Simulation summary

* Zr(10-10)/GdNbO4(010) junction: r2SCAN+rVV10 (remark: this method failed a lab check: work of separation) work of separation 2.14 J m⁻²
* K2AgPbF6 in P21/c: r2SCAN meta-GGA density of electronic states at ε_F 0.18 per eV per atom